Simulation summary

Formula & Symmetry & Method & Formation energy [eV per atom] \\
\hline
monoclinic SrCa3N & P21/c & r²SCAN+rVV10 & -0.48 \\